DFT results

## Al<sub>3</sub>NP<sub>2</sub> (Imm2), pressure: 20 GPa
HSE06 hybrid DFT results
longest N bond length in the first coordination shell: 1.919 Å
change in cell volume: -12.55 %